{"compound": "AuGeBi", "space_group": "C2", "method": "r²SCAN+rVV10", "spectral reflectance R(λ) at 450 nm [%]": 63, "spectral reflectance R(λ) at 550 nm [%]": 64, "spectral reflectance R(λ) at 633 nm [%]": 63, "spectral reflectance R(λ) at 650 nm [%]": 64}
{"compound": "Sc₃SbSe₂", "space_group": "C2/c", "method": "r2SCAN", "spectral reflectance R(λ) at 450 nm [%]": 32, "spectral reflectance R(λ) at 550 nm [%]": 30, "spectral reflectance R(λ) at 633 nm [%]": 27, "spectral reflectance R(λ) at 650 nm [%]": 26}